Computed values

HSE06 gives N1 Sn1 Sr1 (space group P4/nmm) a theoretical band gap of 0.0 eV.